Simulation summary

| Formula | Space group | Case | Method | Result |
|---|---|---|---|---|
| Nb3TeICl6 | P3m1 | - | r2SCAN+rVV10 | hole eff. mass (ab plane) 9.2 m0; effective hole mass along the crystallographic c axis 5.0 m0 |
| PtMn2S6 | #12 | - | r2SCAN+rVV10 shifted to the HSE06 gap | calculated E_onset − E_g 0.33 eV; direct absorption onset at α = 10 μm⁻¹ 1.62 eV; direct contribution to the absorption coefficient at 589 nm 39 per μm; photovoltaic efficiency limit of a 0.5 μm film from direct optical transitions 24.4 % |
| Ti2TaCu | P4/mmm | - | DFT (r2SCAN) | plasma frequency ω_p 3.70 eV; root mean square (RMS) electron velocity on the Fermi surface 2.80 ×10⁵ m/s; figure of merit ρ_0λ 11.0 ×10⁻¹⁶ Ω m²; min. plasma freq. 2.90 eV; highest plasma frequency ω_p in any direction 4.05 eV; resistivity × MFP along the best axis 9.59 ×10⁻¹⁶ Ω m² |
| zircon (ZrSiO4) | - | biaxial ε_∥ = +3%, (110) plane | LC-ωPBE | calculated minimum direct band gap 12.41 eV |